With r2SCAN meta-GGA, we obtain for Cs₂F₆InLi (Fm3̄m) an energy above hull of 24 meV/atom, a cohesive energy of 4.06 eV/atom and a density of 5.08 g/cm³.

Calculations on Au (001) on top of X2 oxyorthosilicate-structured Y₂SiO₅ (001) with r2SCAN+rVV10 yield a spacing of 2.25 Å.

Calculations on Cs3TlZn2Br8 (P-3m1) with r2SCAN meta-GGA yield a r2SCAN gap without the coupling of 3.65 eV.

With r2SCAN meta-GGA, we obtain for CaF₄RbTl (I4mm) a field gradient Vzz (Rb) of -3.92 ×10²¹ V/m², a field gradient's asymmetry (Rb) of 0.00, a quadrupole coupling size (Rb) of 12.7 MHz, a highest NQR line (Rb) of 6.33 MHz, a field gradient Vzz (Tl) of -12.7 ×10²¹ V/m² and a field gradient's asymmetry (Tl) of 0.00.

Calculations on an InSe/ZrSe₂ heterobilayer with r2SCAN+rVV10 yield a binding energy of 12.63 meV/Å², a spacing of 3.454 Å and an interface dipole of -0.057 eV.

Calculations on CrSn₂Ti₆ (P6̄2m) with r2SCAN meta-GGA yield a resistivity times mean free path along worst axis of 60.3 ×10⁻¹⁶ Ω m².

With r2SCAN meta-GGA, we obtain for CoCu₅Sc₆ (Immm) a states at the Fermi level per eV per atom of its element (Sc 3d) of 0.72, a states at the Fermi level per eV per atom of its element (Co 3d) of 0.36 and a states at the Fermi level per eV per atom of its element (Cu 3d) of 0.11.

With HSE06 with spin–orbit coupling, we obtain for GaAs0.6875P0.3125/GaAs0.375P0.625 on In0.1875Al0.8125P(001) an electron barrier from the first layer into the second of 0.040 eV, a hole barrier from the first layer into the second of 0.179 eV, a calculated first layer's gap of 1.761 eV and a calculated second layer's gap of 1.981 eV.